orthorhombic RbKPb₂Bi₂ (#44) / r²SCAN+rVV10 / field gradient Vzz (Rb): -0.61 ×10²¹ V/m² / field gradient's asymmetry (Rb): 0.63 / quadrupole coupling size (Rb): 1.97 MHz / highest NQR line (Rb): 1.05 MHz / field gradient Vzz (K): 0.42 ×10²¹ V/m² / field gradient's asymmetry (K): 0.52
Ta2AuAl3 (P63/mmc) / r2SCAN / field gradient Vzz (Ta): -14.4 ×10²¹ V/m² / field gradient's asymmetry (Ta): 0.00 / quadrupole coupling size (Ta): 1101 MHz / highest NQR line (Ta): 236 MHz / field gradient Vzz (Al): 0.14 ×10²¹ V/m²
monoclinic CmSeBr (#14) / r²SCAN+rVV10 / field gradient Vzz (Se): -2.46 ×10²¹ V/m² / field gradient's asymmetry (Se): 0.84 / field gradient Vzz (Br): -11.5 ×10²¹ V/m² / field gradient's asymmetry (Br): 0.77 / quadrupole coupling size (Br): 85.8 MHz / highest NQR line (Br): 47.0 MHz
PtSn (Pnma) / r2SCAN / field gradient Vzz (Sn): 10.1 ×10²¹ V/m² / field gradient's asymmetry (Sn): 0.76
monoclinic K₂Tl₂SnBr₆ (#12) / r²SCAN+rVV10 / field gradient Vzz (K): 0.60 ×10²¹ V/m² / field gradient's asymmetry (K): 0.70 / quadrupole coupling size (K): 0.879 MHz / highest NQR line (K): 0.474 MHz / field gradient Vzz (Tl): -1.79 ×10²¹ V/m² / field gradient's asymmetry (Tl): 0.63
Pt5Ag4 (I4/mmm) / r2SCAN / field gradient Vzz (Ag): -1.98 ×10²¹ V/m² / field gradient's asymmetry (Ag): 0.68
trigonal RbBi(SeO₄)₂ (#147) / r2SCAN / field gradient Vzz (Rb): 4.12 ×10²¹ V/m² / field gradient's asymmetry (Rb): 0.00 / quadrupole coupling size (Rb): 13.3 MHz / highest NQR line (Rb): 6.65 MHz / field gradient Vzz (Bi): -6.42 ×10²¹ V/m² / field gradient's asymmetry (Bi): 0.00
orthorhombic Cs₂Li₂HfTe₄ (#21) / r²SCAN+rVV10 / field gradient Vzz (Cs): -2.97 ×10²¹ V/m² / field gradient's asymmetry (Cs): 0.70 / quadrupole coupling size (Cs): 0.246 MHz / highest NQR line (Cs): 0.050 MHz / field gradient Vzz (Hf): 1.60 ×10²¹ V/m² / field gradient's asymmetry (Hf): 0.16
rhombohedral LaCe₃Ac₄N₈ (#166) / r2SCAN / field gradient Vzz (La): 9.46 ×10²¹ V/m² / field gradient's asymmetry (La): 0.00 / quadrupole coupling size (La): 47.1 MHz / highest NQR line (La): 10.1 MHz
TmBi2O4Cl (P4/mmm) / r2SCAN / field gradient Vzz (Bi): -27.2 ×10²¹ V/m² / field gradient's asymmetry (Bi): 0.00 / quadrupole coupling size (Bi): 277 MHz / highest NQR line (Bi): 46.2 MHz / field gradient Vzz (O): 6.12 ×10²¹ V/m² / field gradient's asymmetry (O): 0.98
tetragonal La₂Au₄Ga₃Si (#115) / r2SCAN / field gradient Vzz (La): 3.67 ×10²¹ V/m² / field gradient's asymmetry (La): 0.62 / quadrupole coupling size (La): 18.3 MHz / highest NQR line (La): 3.76 MHz / field gradient Vzz (Si): -2.41 ×10²¹ V/m² / field gradient's asymmetry (Si): 0.00
trigonal Rb₃Pb₂NiF₉ (#164) / r²SCAN+U / field gradient Vzz (Pb): -1.51 ×10²¹ V/m² / field gradient's asymmetry (Pb): 0.03 / field gradient Vzz (Ni): -0.007 ×10²¹ V/m² / field gradient's asymmetry (Ni): 0.12 / quadrupole coupling size (Ni): 0.027 MHz / highest NQR line (Ni): 0.013 MHz
tetragonal CaCu₄P₃ (#123) / r2SCAN / field gradient Vzz (Ca): -0.21 ×10²¹ V/m² / field gradient's asymmetry (Ca): 0.00 / quadrupole coupling size (Ca): 0.211 MHz / highest NQR line (Ca): 0.045 MHz / field gradient Vzz (Cu): 1.06 ×10²¹ V/m² / field gradient's asymmetry (Cu): 0.98
tetragonal Ca₂MnPd₃Sb₄ (#115) / r2SCAN / field gradient Vzz (Ca): 0.88 ×10²¹ V/m² / field gradient's asymmetry (Ca): 0.12 / quadrupole coupling size (Ca): 0.865 MHz / highest NQR line (Ca): 0.185 MHz / field gradient Vzz (Mn): -0.04 ×10²¹ V/m²
orthorhombic La₂Pd₃Al₅ (#72) / r2SCAN / field gradient Vzz (La): -1.79 ×10²¹ V/m² / field gradient's asymmetry (La): 0.28 / quadrupole coupling size (La): 8.90 MHz / highest NQR line (La): 1.89 MHz
orthorhombic Nb₂RuB₂ (#71) / r2SCAN / field gradient Vzz (Nb): -4.21 ×10²¹ V/m² / field gradient's asymmetry (Nb): 0.50 / quadrupole coupling size (Nb): 32.6 MHz / highest NQR line (Nb): 5.32 MHz / field gradient Vzz (Ru): 11.1 ×10²¹ V/m² / field gradient's asymmetry (Ru): 0.09
monoclinic Cu(OH)F (#14) / r²SCAN+U+rVV10 / field gradient Vzz (Cu): -18.7 ×10²¹ V/m² / field gradient's asymmetry (Cu): 0.17 / quadrupole coupling size (Cu): 99.5 MHz / highest NQR line (Cu): 50.0 MHz / field gradient Vzz (O): 7.00 ×10²¹ V/m² / field gradient's asymmetry (O): 0.22
Co2PdTa4S12 (C2/m) / r²SCAN+rVV10 / field gradient Vzz (Co): -6.86 ×10²¹ V/m² / field gradient's asymmetry (Co): 0.15 / quadrupole coupling size (Co): 69.6 MHz / highest NQR line (Co): 14.9 MHz
orthorhombic CaLaZn₄ (#44) / r2SCAN / field gradient Vzz (Ca): -1.06 ×10²¹ V/m² / field gradient's asymmetry (Ca): 0.15 / quadrupole coupling size (Ca): 1.05 MHz / highest NQR line (Ca): 0.224 MHz / field gradient Vzz (La): 7.51 ×10²¹ V/m² / field gradient's asymmetry (La): 0.62
monoclinic KLaGeSe₄ (#4) / r²SCAN+rVV10 / field gradient Vzz (K): 0.86 ×10²¹ V/m² / field gradient's asymmetry (K): 0.30 / quadrupole coupling size (K): 1.25 MHz / highest NQR line (K): 0.635 MHz / field gradient Vzz (La): -6.79 ×10²¹ V/m² / field gradient's asymmetry (La): 0.46
monoclinic CuAg₆ (#12) / r2SCAN / field gradient Vzz (Cu): -0.44 ×10²¹ V/m² / field gradient's asymmetry (Cu): 0.87 / quadrupole coupling size (Cu): 2.36 MHz / highest NQR line (Cu): 1.32 MHz
monoclinic K₃U₂VTe₆ (#12) / r²SCAN+rVV10 / field gradient Vzz (V): -1.37 ×10²¹ V/m² / field gradient's asymmetry (V): 0.48 / quadrupole coupling size (V): 1.72 MHz / highest NQR line (V): 0.360 MHz
orthorhombic Sc₇S (#63) / r2SCAN / field gradient Vzz (S): -2.38 ×10²¹ V/m² / field gradient's asymmetry (S): 0.29 / quadrupole coupling size (S): 4.00 MHz / highest NQR line (S): 2.03 MHz
orthorhombic TiRh₈Sn₂ (#71) / r2SCAN / field gradient Vzz (Ti): -0.79 ×10²¹ V/m² / field gradient's asymmetry (Ti): 0.73 / quadrupole coupling size (Ti): 4.73 MHz / highest NQR line (Ti): 0.956 MHz / field gradient Vzz (Sn): -10.8 ×10²¹ V/m² / field gradient's asymmetry (Sn): 0.09